Computed values

Rb2HfI6 (Fm-3m) by r2SCAN+rVV10 → conventional cell volume (36 atoms) 1508 Å³
In (Fm-3m) by SevenNet-0 (machine-learned potential) → unit cell volume (4 atoms) 110.6 Å³, volume per atom 27.66 Å³
SRO (P4/mmm, No. 123) by DFT (PBE) → unit-cell volume 62.45 Å³, number of formula units Z 1
HfMnIr$_{2}$ (Fm$\bar{3}$m, No. 225) by r2SCAN+rVV10 → unit cell volume (Z = 4) 251.3 Å³